At the HSE level, InRh2Np2 [P4/mbm] (remark: other calculations of this phase find no net moment) shows a magnetic moment per formula unit of 6.84 μB. According to r2SCANh, In8Cu7PbS16 [I-4] has a total spin moment of 0.00 μB per formula unit. According to GGA-PBEsol, Zn4MnMgSe6 [P-6] (remark: another spin order may be lower) has a total magnetic moment of 4.97 μB/formula unit. According to r2SCAN+rVV10, potassium hexabromoselenate [P4/mnc] has a net magnetic moment of 0.00 μB per formula unit.